DFT results

Formula  Space group  Method  Result
Cu6Zn2Si  C2/m  r2SCAN meta-GGA  Zn-site Vzz -1.11 ×10²¹ V/m²; Zn quadrupolar asymmetry parameter ηQ 0.68; magnitude of the Zn quadrupole coupling constant 3.27 MHz; max. NQR freq. (Zn) 0.910 MHz; Si-site Vzz 0.53 ×10²¹ V/m²; Si quadrupolar asymmetry parameter ηQ 0.19
KRh2SbAs  I4mm  r2SCAN meta-GGA  K-site Vzz -1.07 ×10²¹ V/m²; K quadrupolar asymmetry parameter ηQ 0.00; magnitude of the K quadrupole coupling constant 1.56 MHz; max. NQR freq. (K) 0.778 MHz; Rh-site Vzz 2.63 ×10²¹ V/m²; Rh quadrupolar asymmetry parameter ηQ 0.02
Ga6(BO3)5F3  P63/m  r2SCAN meta-GGA  Ga-site Vzz 2.23 ×10²¹ V/m²; Ga quadrupolar asymmetry parameter ηQ 0.25; magnitude of the Ga quadrupole coupling constant 9.23 MHz; max. NQR freq. (Ga) 4.66 MHz; F-site Vzz -8.16 ×10²¹ V/m²; F quadrupolar asymmetry parameter ηQ 0.58
Sr2Pd3  Cmce  r2SCAN meta-GGA  Sr-site Vzz -3.33 ×10²¹ V/m²; Sr quadrupolar asymmetry parameter ηQ 0.59; magnitude of the Sr quadrupole coupling constant 24.5 MHz; max. NQR freq. (Sr) 3.97 MHz
Ca5Mg4Ag  P4/mmm  r2SCAN meta-GGA  Ag-site Vzz -1.77 ×10²¹ V/m²; Ag quadrupolar asymmetry parameter ηQ 0.00
Sc4PdAg2Al  R-3m  r2SCAN meta-GGA  Pd-site Vzz 1.28 ×10²¹ V/m²; Pd quadrupolar asymmetry parameter ηQ 0.00; magnitude of the Pd quadrupole coupling constant 20.4 MHz; max. NQR freq. (Pd) 6.13 MHz; Ag-site Vzz 0.92 ×10²¹ V/m²; Ag quadrupolar asymmetry parameter ηQ 0.00
K2ZrSi2O7  P21/c  r2SCAN meta-GGA  Zr-site Vzz 2.70 ×10²¹ V/m²; Zr quadrupolar asymmetry parameter ηQ 0.98; magnitude of the Zr quadrupole coupling constant 11.5 MHz; max. NQR freq. (Zr) 3.05 MHz
SrMnNiP2  I-4m2  r2SCAN meta-GGA  P-site Vzz -1.91 ×10²¹ V/m²; P quadrupolar asymmetry parameter ηQ 0.50
Sr2AcRuO6  P21/c  r2SCAN meta-GGA  Sr-site Vzz -5.71 ×10²¹ V/m²; Sr quadrupolar asymmetry parameter ηQ 0.50; magnitude of the Sr quadrupole coupling constant 42.1 MHz; max. NQR freq. (Sr) 6.87 MHz; Ac-site Vzz 12.1 ×10²¹ V/m²; Ac quadrupolar asymmetry parameter ηQ 0.66
Cs2TlBaBr6  P21/c  r²SCAN+rVV10  Ba-site Vzz 2.37 ×10²¹ V/m²; Ba quadrupolar asymmetry parameter ηQ 0.78; magnitude of the Ba quadrupole coupling constant 13.5 MHz; max. NQR freq. (Ba) 7.42 MHz
Zr3Au4Ge2  P-62m  r2SCAN meta-GGA  Zr-site Vzz -2.56 ×10²¹ V/m²; Zr quadrupolar asymmetry parameter ηQ 0.42; magnitude of the Zr quadrupole coupling constant 10.9 MHz; max. NQR freq. (Zr) 3.17 MHz; Ge-site Vzz -6.66 ×10²¹ V/m²; Ge quadrupolar asymmetry parameter ηQ 0.00
CsScGeS4  P21/m  r²SCAN+rVV10  Cs-site Vzz 6.04 ×10²¹ V/m²; Cs quadrupolar asymmetry parameter ηQ 0.77; magnitude of the Cs quadrupole coupling constant 0.501 MHz; max. NQR freq. (Cs) 0.101 MHz; Sc-site Vzz -3.46 ×10²¹ V/m²; Sc quadrupolar asymmetry parameter ηQ 0.59
CaAg2Zn3  P6/mmm  r2SCAN meta-GGA  Zn-site Vzz 4.57 ×10²¹ V/m²; Zn quadrupolar asymmetry parameter ηQ 0.48; magnitude of the Zn quadrupole coupling constant 13.5 MHz; max. NQR freq. (Zn) 3.88 MHz
Zn2Mo3O8  P63mc  r²SCAN+U  Mo-site Vzz -8.06 ×10²¹ V/m²; Mo quadrupolar asymmetry parameter ηQ 0.55; magnitude of the Mo quadrupole coupling constant 4.29 MHz; max. NQR freq. (Mo) 1.22 MHz
La3PtTe2  I4/mmm  r²SCAN+rVV10  Te-site Vzz -2.72 ×10²¹ V/m²; Te quadrupolar asymmetry parameter ηQ 0.00
UB12  Fm-3m  r2SCAN meta-GGA  B-site Vzz -0.79 ×10²¹ V/m²; B quadrupolar asymmetry parameter ηQ 0.94; magnitude of the B quadrupole coupling constant 0.774 MHz; max. NQR freq. (B) 0.440 MHz
SrLaAsTe  R3m  r²SCAN+rVV10  Te-site Vzz 0.84 ×10²¹ V/m²; Te quadrupolar asymmetry parameter ηQ 0.00
Rb2AgVSe4  Fddd  r²SCAN+rVV10  Rb-site Vzz 1.39 ×10²¹ V/m²; Rb quadrupolar asymmetry parameter ηQ 0.15; magnitude of the Rb quadrupole coupling constant 4.49 MHz; max. NQR freq. (Rb) 2.25 MHz; Ag-site Vzz -4.60 ×10²¹ V/m²; Ag quadrupolar asymmetry parameter ηQ 0.23
KBeCl3  C2/m  r²SCAN+rVV10  K-site Vzz 0.93 ×10²¹ V/m²; K quadrupolar asymmetry parameter ηQ 0.60; magnitude of the K quadrupole coupling constant 1.36 MHz; max. NQR freq. (K) 0.720 MHz; Be-site Vzz -0.24 ×10²¹ V/m²; Be quadrupolar asymmetry parameter ηQ 0.94
VAu4  I4/m  r2SCAN meta-GGA  V-site Vzz 0.95 ×10²¹ V/m²; V quadrupolar asymmetry parameter ηQ 0.42; magnitude of the V quadrupole coupling constant 1.20 MHz; max. NQR freq. (V) 0.252 MHz
HfNi12Zn3  P4/mmm  r2SCAN meta-GGA  Hf-site Vzz 0.26 ×10²¹ V/m²; Hf quadrupolar asymmetry parameter ηQ 0.00; magnitude of the Hf quadrupole coupling constant 20.9 MHz; max. NQR freq. (Hf) 4.48 MHz
TlAgFeBr4  I-4  r²SCAN+U+rVV10  Br-site Vzz 12.5 ×10²¹ V/m²; Br quadrupolar asymmetry parameter ηQ 0.80; magnitude of the Br quadrupole coupling constant 93.1 MHz; max. NQR freq. (Br) 51.2 MHz
NbVCu2Ge4  P4mm  r2SCAN meta-GGA  Nb-site Vzz -2.25 ×10²¹ V/m²; Nb quadrupolar asymmetry parameter ηQ 0.00; magnitude of the Nb quadrupole coupling constant 17.4 MHz; max. NQR freq. (Nb) 2.91 MHz; V-site Vzz -2.54 ×10²¹ V/m²; V quadrupolar asymmetry parameter ηQ 0.00
Ti8In2C3N3  P-3m1  r2SCAN meta-GGA  In-site Vzz -21.8 ×10²¹ V/m²; In quadrupolar asymmetry parameter ηQ 0.00; magnitude of the In quadrupole coupling constant 407 MHz; max. NQR freq. (In) 67.9 MHz